Calculated properties

- Fe4Ag5 [I4/mmm]: r²SCAN unit cell volume (18 atoms) 275.0 Å³, volume per atom 15.28 Å³
- Cs₉GdTe₆ [I4̄]: PBE unit cell volume 1873 Å³, number of atoms in the cell 32
- N₂NbRu₂ [R3m]: PBE (remark: doubtful: the cell's symmetry or starting geometry may have kept it from a lower structure) conventional cell volume (hexagonal axes, Z = 3) 179.5 Å³, volume per atom 11.97 Å³
- CaLi₂Pb [Fm3̄m]: r²SCAN+rVV10 unit cell volume (Z = 4) 337.6 Å³, volume per atom 21.10 Å³
- AsNb [I4₁md]: PBEsol volume of the conventional unit cell (Z = 4) 137.2 Å³
- Br₆Cs₂PbSn [P4/mmm]: PBE cell volume 423.7 Å³, number of formula units Z 1, volume per atom 42.37 Å³
- NiTeO [P4/nmm]: PBEsol unit cell volume 105.4 Å³, number of atoms in the cell 6
- Ag₃Ca₂Mg [P6₃/mmc]: r²SCAN cell volume 273.5 Å³, number of formula units Z 2
- AgGaHf [P6̄m2]: PBEsol unit cell volume (Z = 1) 52.38 Å³
- WO3 [P-421m]: r²SCAN unit-cell volume (16 atoms) 223.1 Å³, volume per atom 13.95 Å³
- O₅Sr₃V [I4/mcm]: PBE+U cell volume 559.1 Å³, number of formula units Z 4, volume per atom 15.53 Å³
- C₃Hf₄N₅Zr₄ [Cm]: PBEsol volume of the unit cell 382.2 Å³, number of formula units Z 2